Simulation summary

With r2SCAN+rVV10, we obtain for K2AgRhBr6 (P-3m1) a m$_h$ (∥ ab) of 3.7 m₀ and a m$_h$* (∥ c) of 1.8 m₀.
Calculations on tetragonal V$_2$MoCu (P4/mmm, no. 123) with r2SCAN+SOC yield an E$_f$ of 0.05 eV atom⁻¹.
Calculations on GeSi3C4 (P-4m2) (+3% uniaxial strain along [001], other dimensions held) with HISS yield a calculated bandgap of 2.58 eV.
With r2SCAN with HSE06 band edges, we obtain for F at the O position ($\mathrm{F_{O}}$) in rhombohedral Zn$_3$InGaO$_6$ (R3m, no. 160) (at (0, 0, 0.57) on Wyckoff site 3a, growth optimized to form this defect) a formation energy E$_f$ of the defect with charge +1 for a Fermi level at the top of the valence band of -2.35 eV and a formation energy E$_f$ of the defect with charge 0 for a Fermi level at the top of the valence band of 0.41 eV.
Calculations on ZrWSn2Se8 (C2/m) with PET-MAD-S 1.6 (machine-learned potential) yield a compression modulus of 33 GPa.
With r2SCAN with HSE06 band edges, we obtain for Dy on Sn's site in Sn3GeO8 (Immm) (site 2a at 0 0 0) (remark: further charges may be stable) an emission FWHM at room temperature for electron capture in charge state 0 of 0.65 eV.
With r2SCAN+rVV10, from the optical spectrum, we obtain for tetragonal PbGe$_3$ (P$\bar{4}$m2, no. 115) an intraband plasma energy ħω_p of 1.76 eV.
Calculations on the O self-interstitial ($\mathrm{O_{i}}$) in triclinic Cs$_3$LiTi$_7$O$_{16}$ (P1, no. 1) with r2SCAN with HSE06 band edges yield a zero-phonon transition energy for electron capture by the q = +1 defect of 3.07 eV, an E$_{rel}$ (e⁻ capture at q = +1) of 1.47 eV, a PL peak position for radiative electron capture by the +1 charge state of 1.61 eV and an emission FWHM at room temperature for electron capture in charge state +1 of 0.88 eV.
With r2SCAN, we obtain for orthorhombic MgZrZn$_{10}$ (Pmmm, no. 47) a real part of the dielectric function at 633 nm of 2.1 and a dielectric loss factor ε″ at 633 nm wavelength of 28.
With r2SCAN, we obtain for hexagonal Y$_3$Ga$_4$Ge$_2$ (P$\bar{6}$2m, no. 189) an yttrium electric field gradient (V$_{zz}$) of 1.87 ×10²¹ V/m², an EFG asymmetry (Y) of 0.48, a germanium electric field gradient (V$_{zz}$) of -10.9 ×10²¹ V/m², an EFG asymmetry (Ge) of 0.00, a size of the Ge NMR quadrupolar coupling C$_Q$ of 51.4 MHz and a maximum germanium nuclear quadrupole resonance (NQR) frequency of 8.57 MHz.
Calculations on tetragonal Ba$_2$NiO$_4$ (I4/mmm, no. 139) with r2SCAN+U yield a spin polarisation at the Fermi level of 100 %.
With HSE06, we obtain for trigonal KMgNiAtO$_6$ (P312, no. 149) a calculated minimum direct band gap of 2.43 eV and a calculated E$_g$ (with SOC) of 2.46 eV.